Simulation summary

Crystal, Space group, Theory, Remark, Result
Hg4SSe2Te, Pmm2, r2SCAN, -, unit cell volume 241.4 Å³; number of formula units Z 1; volume per atom 30.17 Å³
Al2SrB2S7, R32, PBE+D3(BJ), -, unit cell volume (hexagonal axes) 952.0 Å³; number of atoms in the cell 36
TlAlK2Te4, I-42m, r2SCAN, -, unit cell volume (Z = 2) 550.9 Å³
CdGe2Br6, P-3m1, optB88-vdW, -, unit cell volume (9 atoms) 268.9 Å³
RhRuNaP2, I-4m2, r2SCAN+rVV10, -, unit cell volume (10 atoms) 153.6 Å³
Al2YN3, Cmc21, r2SCAN, -, unit cell volume (24 atoms) 297.8 Å³
Cs3SbO3, P213, r2SCAN+rVV10, -, unit cell volume (Z = 4) 748.2 Å³
NbTa2MoC4, P4/mmm, PBEsol, -, unit cell volume 86.14 Å³; number of atoms in the cell 8
In4PdNi, I4/mcm, r2SCAN, -, unit cell volume 471.8 Å³; number of atoms in the cell 24
YCa3, Cmmm, GAM, -, unit cell volume (Z = 2) 312.5 Å³
La2SrBaF10, I4/mmm, r2SCAN, -, unit cell volume 417.3 Å³; number of formula units Z 2
In3AuZr4, P4/mmm, r2SCAN, -, unit cell volume (8 atoms) 169.8 Å³
Ni5Mn, Imm2, PBEsol, not the ground state, unit cell volume 127.1 Å³; number of atoms in the cell 12
NiK2O3, Cmcm, r2SCAN+U, -, unit cell volume (24 atoms) 423.6 Å³
lithium gallium disulfide, Pna21, MACE-MPA-0 (machine-learned potential), -, unit cell volume (Z = 4) 331.0 Å³
NaH2S2O7F, P-1, r2SCAN+rVV10, -, unit cell volume 336.4 Å³; number of atoms in the cell 26
CS2, Pnma, rev-vdW-DF2, -, unit cell volume (Z = 4) 304.1 Å³; volume per atom 25.34 Å³
AlGaB2Sb4, Amm2, HISS+SOC, -, unit cell volume 365.4 Å³; number of atoms in the cell 16
Al3B5N8, Cm, PET-MAD-S 1.6 (machine-learned potential), -, unit cell volume 365.1 Å³; number of atoms in the cell 32
In5AlP4As2, P3m1, PET-OMat-S (machine-learned potential), -, unit cell volume (12 atoms) 317.4 Å³
CdB2C2, Pnnm, PET-OMat-S (machine-learned potential), -, unit cell volume (10 atoms) 114.0 Å³
Ba4Fe3HfO12, Im-3, r2SCAN, -, unit cell volume (Z = 2) 518.8 Å³
L21 AlFeCo2, -, PET-OMat-S (machine-learned potential), -, unit cell volume (16 atoms) 184.4 Å³
cadmium(II) telluride, -, PBE, -, unit cell volume 291.2 Å³; number of atoms in the cell 8